| formula | space group | functional | ionization potential (IP) of the isolated layer [eV] | single-layer electron affinity [eV] | layer thickness z_max − z_min from atomic coordinates [Å] | d_interlayer (bulk) [Å] | minimum interatomic separation between neighbouring layers [Å] |
|---|---|---|---|---|---|---|---|
| monoclinic CdICl | P21/m, #11 | r2SCAN+rVV10 | 6.72 | 3.33 | 3.61 | 6.72 | 3.93 |